La3IrNi2Pb3 [No. 189] / PBEsol / volume of the conventional unit cell (9 atoms): 205.0 Å³
Ba3CoTa2O9 [No. 164] / r2SCAN+U / volume of the unit cell: 206.1 Å³ / number of formula units Z: 1
BaSrTiRuO6 [No. 216] / r²SCAN / volume of the unit cell: 496.0 Å³ / number of formula units Z: 4
FrMgGaF6 [No. 74] / r²SCAN / unit cell volume (36 atoms): 544.0 Å³
L12 Pt3Pb / rSCAN / cell volume V: 68.68 Å³ / number of formula units Z: 1
Al5P2AsN2 [No. 119] / vdW-DF3-opt1 / conventional cell volume (20 atoms): 324.1 Å³
Zr3Si3N8 [Pm] / PBEsol / unit cell volume: 189.2 Å³ / number of formula units Z: 1 / volume per atom: 13.51 Å³
NaAgGa2Te4 [No. 82] / r²SCAN / unit-cell volume: 516.5 Å³ / number of atoms in the cell: 16
BaZrP2 [P4/nmm] / r²SCAN / cell volume: 230.3 Å³ / number of formula units Z: 2
TaNbC2 [No. 8] / PET-MAD-S 1.6 (machine-learned potential) / unit cell volume: 269.3 Å³ / number of formula units Z: 6 / volume per atom: 11.22 Å³
CuAuAg4 [No. 12] / HISS / volume of the conventional unit cell (12 atoms): 201.8 Å³
LaHP2O7·3H2O [No. 41] / r2SCAN+rVV10 / unit cell volume (160 atoms): 1669 Å³
BaGaF5 [No. 19] / r²SCAN / cell volume (28 atoms): 390.0 Å³
BiGaO3 [No. 12] / PBEsol / cell volume V: 287.0 Å³ / number of formula units Z: 4
YSc3Ge8 [No. 21] / MACE-MPA-0 (machine-learned potential) / cell volume V (Z = 2): 490.0 Å³ / volume per atom: 20.42 Å³
V3(PO4)2 [No. 12] / r2SCAN+U / unit cell volume (Z = 6): 804.2 Å³
Fr2RbYbF6 [No. 225] / r²SCAN / cell volume: 898.0 Å³ / number of formula units Z: 4 / volume per atom: 22.45 Å³
CaPbHf2O6 [No. 44] / r²SCAN / unit-cell volume: 265.9 Å³ / number of formula units Z: 2
CaRh2P2 [No. 139] / PET-OMat-S (machine-learned potential) / unit-cell volume: 158.4 Å³ / number of atoms in the cell: 10
NbO2 [Pbca] / r²SCAN / conventional cell volume (24 atoms): 258.5 Å³
CrB-type ScSi [Cmcm] / HSE06 / unit cell volume (Z = 4): 143.7 Å³ / volume per atom: 17.97 Å³
defect chalcopyrite CdAl2Te4 / r²SCAN / conventional cell volume (14 atoms): 463.1 Å³
Nb2W3Mo6 [C2/m] / PET-OMAD-S (machine-learned potential) / unit-cell volume: 347.3 Å³ / number of atoms in the cell: 22
Y6InGe2Te3 [C2/m] / r2SCAN+rVV10 / cell volume (Z = 2): 674.4 Å³
YReFe4 [No. 216] / BEEF-vdW / unit-cell volume (24 atoms): 343.8 Å³
Rb4RhO4 [No. 12] / vdW-DF-cx / unit cell volume (Z = 2): 372.0 Å³
Cu2CdSnTe2S2 [Fmm2] / AM05 / volume of the unit cell (32 atoms): 804.7 Å³ / volume per atom: 25.15 Å³
C6H13O3PSe [No. 9] / r2SCAN+rVV10 / unit cell volume (Z = 4): 938.9 Å³ / volume per atom: 9.780 Å³
Sn2SeTe [No. 166] / PBE / cell volume (hexagonal axes, 24 atoms): 725.4 Å³
Ag7PbP3S12 [No. 14] / RPBE (remark: it relaxed far from the starting structure) / unit cell volume (Z = 4): 2328 Å³ / volume per atom: 25.30 Å³
AlGaAs2 [No. 8] / GFN1-xTB (tight binding) / unit cell volume (8 atoms): 182.4 Å³ / volume per atom: 22.80 Å³
PdCoGeSi [No. 6] / PBE / conventional cell volume (Z = 2): 113.5 Å³ / volume per atom: 14.19 Å³